crystal, symmetry, functional, density [g/cc], cohesive energy [eV atom⁻¹], N(EF) [per eV per atom]
Y₃Rh, "Pnma, #62", r2SCAN meta-GGA, 5.63, 4.97, 0.911